Simulation summary

## ZrKCs₂Cl₆ (Fm3̄m)
r2SCAN+rVV10 results
Nv at 300 K: 8e+20 cm⁻³

## TiSrGe₂O₇ (C2), at 600 K
r²SCAN results
a-axis κph within one 100 nm crystallite: 2.1 W m⁻¹ K⁻¹
lattice thermal conductivity κL of an individual 100 nm crystallite along the b axis: 1.5 W m⁻¹ K⁻¹
lattice thermal conductivity along the c axis within a single 100 nm grain: 2.1 W m⁻¹ K⁻¹